Computed values

crystal  space group  method  result
Nb₂V₃N₅  #187  PBEsol+DMFT  electronic heat capacity coefficient 2.42 mJ/(mol K²)
Mn2CuSn2  Pmma  r²SCAN  energy above hull (E_hull) 76 meV per atom; E_coh per atom 3.37 eV/atom; DOS at E_F 0.41 per eV per atom; γ_band 4.80 mJ/(mol K²); ρ 7.71 g/cm^3; ΔH_f (incl. SOC) 0.004 eV/atom